First-principles data

hybrid DFT (HSE06) gives Al4 Ge1 Pt1 [P4/mmm] a unit cell volume of 106.9 Å³ and a number of formula units Z of 1.
DFT (PBEsol) predicts that La5 Lu1 Sb6 [C2/m] has a unit cell volume of 779.4 Å³ and a number of atoms in the cell of 24.
r2SCAN+D3(BJ) predicts that 2H-tantalum ditelluride has a unit cell volume of 164.4 Å³, a number of atoms in the cell of 6 and a volume per atom of 27.40 Å³.
DFT (r2SCAN) gives Cu1 Hf3 Ir5 [P-62m] a unit cell volume (Z = 1) of 147.1 Å³.
Stillinger-Weber (force field) gives HgZn4SeS3Te [Pm] a unit cell volume of 461.1 Å³ and a number of atoms in the cell of 20.
MS-B86bl predicts that MgZn2CdS2Se2 [Pm] has a unit cell volume of 191.5 Å³ and a number of formula units Z of 1.
SevenNet-l3i5 (machine-learned potential) predicts that Mo1 Si8 Ti3 [C222] has a unit cell volume of 337.9 Å³ and a number of atoms in the cell of 24.
r2SCAN+D4 gives scandium diiodide (ScI2) [P-3m1] a unit cell volume of 103.9 Å³ and a number of formula units Z of 1.